Simulation summary

formula, symmetry, case, method, electron work function [eV]
HoMo6Se8, R-3, "(11-20) surface, ending in Se over Se and Mo", r2SCAN, 5.2
SrMg5Ga2, Immm, "(010) surface, ending in 2 Mg over SrMgGa2", r2SCAN, 3.3
HfCuGe₂ (1 0 1), #129, film 10.4 angstroms in thickness, r²SCAN+SOC, 4.9
MgCuAs (1 0 0), #216, -, r2SCAN, 3.8
Hf₈C₃N₂ (1 1 0), #12, -, r2SCAN, 3.4
Ga2SbP, I-42d, "(101) surface, ending in Ga over P", r2SCAN, 5.0
Au4SnSb3, Pm-3m, "(111) surface, ending in SnSb3 over 4 Au", r2SCAN, 4.4
YAuGe (101̄0), #186, AuGe termination above 2 Y, r2SCAN, 4.5